formula  space group  case  method  Sommerfeld coefficient γ [mJ/(mol K²)]
rhombohedral Hf2N2Nb  R-3m  -  PBEsol+DMFT  4.715
tetragonal Al4Co3Fe  P4/mmm  -  PBEsol+DMFT  12.144
SrMnZnP  P4/nmm  -  PBEsol+DMFT  28.948
monoclinic OSi2Ti3  C2/m  -  PBEsol+DMFT  11.058
tetragonal AlCo4GaNb2  P4/mmm  ordered, space group P4/mmm, 100% unlike pairs  PBEsol+DMFT  55.192
tetragonal ReRu2Sb  I4/mmm  -  PBEsol+DMFT  11.348
orthorhombic Ga3TiV2  Cmmm  uniaxial strain ∥ [010]: -2.4%  PBEsol+DMFT  9.192
monoclinic B8NbV  C2/m  -  PBEsol+DMFT  8.65